Simulation summary

| compound | space group | theory | isochoric heat capacity (50 K) [J/(mol K)] | isochoric heat capacity (100 K) [J/(mol K)] | isochoric heat capacity (200 K) [J/(mol K)] | isochoric heat capacity (298 K) [J/(mol K)] | isochoric heat capacity (600 K) [J/(mol K)] | isochoric heat capacity (1000 K) [J/(mol K)] |
|---|---|---|---|---|---|---|---|---|
| K2SO3 | P-3m1 | r2SCAN | 45.0 | 78.6 | 103.2 | 117.0 | 137.4 | 144.6 |